First-principles data

We ran DFT (PBE) on LiPbBO3 (P3) and found that its magnetic moment is 0.00 μB per formula unit.
We ran DFT (r2SCAN) on Mn3Al4Si3 (P4/nmm) and found that its total magnetic moment is 0.00 μB per formula unit.
We ran LDA (VWN) on Mn4Ru2Al3Ga3 (I4/mmm) (remark: another spin order may be lower) and found that its total spin moment is 9.29 μB per formula unit.
When PdVSiO5 (Cmme) is calculated with r2SCAN+U, the magnetic moment is 0.00 μB per formula unit.